Computed values

When MgMnSe<sub>2</sub> (#58) is calculated with r2SCAN meta-GGA, the theoretical density is 4.85 g/cm^3 and the cohesive energy per atom is 3.67 eV/atom.
When MoPt (#51) is calculated with r²SCAN+D4, the theoretical density is 16.09 g/cm^3, the energy relative to competing phases is -60 meV per atom and the DOS at E<sub>F</sub> is 0.69 per eV per atom. Experimentally, MoPt (phase not stated) has a density of 15.7 g/cm³ (approximate).
We ran r²SCAN+rVV10 on Na2GeO3 (Ama2) and found that its theoretical density is 2.75 g/cm^3 and its cohesive energy per atom is 4.30 eV/atom. In experiments on Na2GeO3 (phase not stated), the density is 3.31 g/cm³ (monoclinic).
When CaCuSiH (#187) is calculated with r2SCAN meta-GGA, the theoretical density is 3.89 g/cm^3, the cohesive energy per atom is 3.52 eV/atom and the DOS at E<sub>F</sub> is 0.31 per eV per atom.
When M'-lutetium tantalate (#13) is calculated with r2SCAN meta-GGA, the theoretical density is 9.73 g/cm^3 and the energy relative to competing phases is -63 meV per atom. Experimentally, LuTaO4 (phase not stated) has a density of 9.75 g/cm³.
When BaAg<sub>2</sub>GeS<sub>4</sub> (#23) is calculated with r2SCAN meta-GGA, the theoretical density is 4.81 g/cm^3, the energy relative to competing phases is -35 meV per atom and the cohesive energy per atom is 3.87 eV/atom. In experiments on BaAg2GeS4 (tetragonal, I-42m), the density is 4.93 g/cm³ (calculated from X-ray cell).
We ran r²SCAN+rVV10 on Hf2B3Cl (P-3m1) and found that its theoretical density is 9.52 g/cm^3, its energy relative to competing phases is 44 meV per atom, its cohesive energy per atom is 6.88 eV/atom and its DOS at E<sub>F</sub> is 0.11 per eV per atom.
When Na2NiP2 (Cmcm) is calculated with r2SCAN meta-GGA, the theoretical density is 2.88 g/cm^3, the energy relative to competing phases is 16 meV per atom and the cohesive energy per atom is 3.24 eV/atom.